Computed values

Task: estimate the PBEsol result for TiVC2 (P4/mmm).
Answer: volume of the conventional unit cell 37.13 Å³, number of atoms in the cell 4 and volume per atom 9.283 Å³

Q: What does PBEsol give for orthorhombic copper diselenide?
A: The volume of the conventional unit cell (Z = 2) is 113.2 Å³.